Calculated properties

Ru₂Si (P6̄2m) by PBEsol+DMFT => electronic heat capacity coefficient γ 6.126 mJ/(mol K²)
TiNi₂Si₂ (Fmmm) by PBEsol+DMFT => electronic heat capacity coefficient γ 9.280 mJ/(mol K²)